Calculations on Mo on Mg's site in wolframite-type MgMoO4 [P2/c] with r²SCAN with HSE06 band edges yield a (3+/2+) CTL above the VBM of 2.33 eV, a (3+/2+) CTL below the CBM of 1.62 eV, a (2+/1+) CTL above the VBM of 2.86 eV, a (2+/1+) CTL below the CBM of 1.09 eV, a (1+/0) CTL above the VBM of 3.86 eV and a (1+/0) CTL below the CBM of 0.08 eV.

Calculations on a Se-on-As antisite in HgInAsSe [R3m] with r²SCAN+rVV10 with HSE06 band edges (remark: Its formation energy is below zero at every Fermi level, so either the crystal takes up this defect in bulk, or a competing phase that would limit it isn't listed) yield a (1+/0) CTL above the VBM of 0.20 eV and a (1+/0) CTL below the CBM of 0.00 eV.

With r²SCAN with HSE06 band edges, we obtain for Cl incorporated on the O sublattice in orthorhombic BIBO (crystallographic site 4a located at 0.21, 0.31, 0.54) (remark: further charges may be stable) a (1+/0) CTL above the VBM of 4.48 eV and a (1+/0) CTL below the CBM of 0.89 eV.

Calculations on a Ti self-interstitial in PbTi2O6 [C2/m] with DD-RSH-CAM (remark: further charges may be stable) yield a (1+/0) CTL above the VBM of 2.83 eV and a (1+/0) CTL below the CBM of 0.00 eV.